At the HSE06 level, SrAgF₄ (C2/m) shows a highest Ag on-site moment magnitude within atom-centered spheres of 0.62 μ_B. At the HSE06 level, CaMnF₄ (C2/c) shows a highest Mn on-site moment magnitude within atom-centered spheres of 4.21 μ_B. According to HSE06, Rb2MgNiF6 (P4/mmm) has a highest Ni on-site moment magnitude within atom-centered spheres of 1.77 μ_B. At the HSE06 level, Hg₄NiF₁₀ (C2/m) shows a highest Ni on-site moment magnitude within atom-centered spheres of 1.76 μ_B. At the HSE06 level, CaEu₃V₄O₁₂ (Pm) shows a highest Eu on-site moment magnitude within atom-centered spheres of 6.28 μ_B and a highest V on-site moment magnitude within atom-centered spheres of 1.38 μ_B. According to HSE06, Mg₂FeNb₂O₈ (C2/c) has a highest Fe on-site moment magnitude within atom-centered spheres of 3.44 μ_B. At the HSE06 level, KCaCu2Cl6 (P-1) shows a highest Cu on-site moment magnitude within atom-centered spheres of 0.37 μ_B. According to HSE06, CsV₂Br₆ (C2/m) has a highest V on-site moment magnitude within atom-centered spheres of 2.53 μ_B.